First-principles data

- FeCo4Pt in P6/mmm: WC magnetic moment 1.63 μB per atom
- Nb2TiZnO8 in P2: r²SCAN + spin-orbit coupling valence spin splitting 1 meV, conduction spin splitting 9 meV, conduction spin splitting coefficient α 0.06 eV Å
- In2Zn2CsF7 in R32: r²SCAN shifted to the HSE06 gap theoretical onset above band gap 0.77 eV, onset of direct absorption at 10 per μm 3.56 eV, direct absorption at 589 nm 0.00 per μm, efficiency of an ideal solar cell 0.5 μm thick by direct absorption 3.1 %
- CoYSi(100) slab in P4/nmm, 3.9 Å thick film: r²SCAN work function 3.33 eV
- TiNbMo2N4 in P-6m2, neutral Nb vacancy, 32-atom cell, from the pure elements: r²SCAN (remark: doubtful: it includes the strain energy of another functional's geometry) formation energy 3.69 eV
- HfY2N3 in P-3m1: r²SCAN interband ε2 (0.5 eV) 17, interband ε2 (0.75 eV) 3.6, interband ε2 (1 eV) 1.5, interband ε2 (1.25 eV) 0.79, interband ε2 (1.5 eV) 0.53, interband ε2 (2 eV) 0.35
- Au4Ag4Ca3 in Immm: r²SCAN field gradient Vzz (Ag) 1.22 ×10²¹ V/m², field gradient's asymmetry (Ag) 0.48
- Al2GaInSb2As2 in Cm, +3.6% [010] uniaxial strain: PET-MAD-S 1.6 (machine-learned potential) lowest optical phonon at the zone centre (negative if imaginary) 44.45 cm⁻¹
- Bi2O9S2 in P-1, positive charge carriers (holes): r²SCAN + spin-orbit coupling (remark: The holes are so heavy that they may hop rather than move in bands, which the calculation assumes) highest power factor over relaxation time (300 K) 1.6 ×10¹⁰ W/(m K² s), highest power factor over relaxation time (600 K) 2.5 ×10¹⁰ W/(m K² s), highest power factor over relaxation time (900 K) 2.8 ×10¹⁰ W/(m K² s)
- AuPd2Mn in P4/mmm: r²SCAN bulk modulus 157 GPa
- Lu8CoIn3 in P63mc: r²SCAN electrons per atom (filled shells, Lu 5d) 2.1, band centre from the Fermi level (filled shells, Lu 5d) -1.70 eV, electrons per atom (filled shells, Lu 4f) 14, band centre from the Fermi level (filled shells, Lu 4f) -5.08 eV, electrons per atom (filled shells, Co 3d) 7.9, band centre from the Fermi level (filled shells, Co 3d) -1.58 eV
- TlZnLa in P6_3/mmc: r²SCAN log moment slope with log volume -2.36, hydrostatic bulk modulus 56.8 GPa